Computed values

Calculations on C4H18Cl2CuN10O2 in P-1 with r2SCAN+rVV10 yield an electron mass (along b) of 32 m_e.

With r2SCAN, we obtain for NaEuP4O12 in P2_1/c an electron mass (at 27° from the normal to the bc plane) of 40 m_e.